At the DFT (r2SCAN) level, Cl2F4Rb2Rh (I4/mmm) shows a Curie Weiss temperature of -0.24 K.
At the DFT (r2SCAN) level, Al10Fe2La (Cmcm) shows a Curie Weiss temperature of -304 K.
According to r2SCAN+rVV10, Cl6CsInNb (C2/c) has a Curie Weiss temperature of 9.2 K.
According to DFT (r2SCAN), MgMnS4Zn2 (I-42m) has a Curie Weiss temperature of -27 K.
According to r2SCAN+U, B2MnO6Sr2 (R-3m) has a Curie Weiss temperature of -37 K.
According to r2SCAN+U+rVV10, I4InMnRb (P2_1/m) has a Curie Weiss temperature of -7.4 K.
According to r2SCAN+U+rVV10, Br5CuNaRb2 (Cmc2_1) has a Curie Weiss temperature of 29 K.
At the r2SCAN+U level, EuMn2P2 (P-3m1) shows a Curie Weiss temperature of -724 K.
At the DFT (r2SCAN) level, Ga2NiTi6 (P-62m) (remark: With all its spins parallel, the crystal lies 35 meV per spin above this order in r2SCAN, which is far less than in the model. So its spins don't follow the model, and none of these values can be relied on) shows a Curie Weiss temperature of -339 K.
At the DFT (r2SCAN) level, GaRhTi (P6_3/mmc) (remark: The state that began with all its spins parallel has lost its moments, and lies 12 meV per spin above this order in r2SCAN, which is far more than parallel spins do in the model. So its spins don't follow the model, and none of these values can be relied on) shows a Curie Weiss temperature of 57 K.
According to DFT (r2SCAN), K3NaOs2O9 (P63/mmc) has a Curie Weiss temperature of 355 K.
At the DFT (r2SCAN) level, NbO12P4 (C2/c) shows a Curie Weiss temperature of -7.9 K.